First-principles data

When cubic SrMn7O12 (space group Im-3) is calculated with DFT (r2SCAN), the volume of the unit cell (Z = 2) is 404.4 Å³.

We ran DFT (PBE) on A15 V3Pb and found that its volume of the unit cell (Z = 2) is 127.0 Å³.